Computed values

Eu$_{6}$In$_{2}$NH in Fm-3m | r2SCAN+rVV10 | Eu 5d orbital occupancy per atom: 1.4 | occupied Eu 5d band centre relative to E$_{F}$: -1.90 eV | Eu 4f orbital occupancy per atom: 6.8 | occupied Eu 4f band centre relative to E$_{F}$: -0.37 eV | In 5s orbital occupancy per atom: 1.1 | occupied In 5s band centre relative to E$_{F}$: -5.08 eV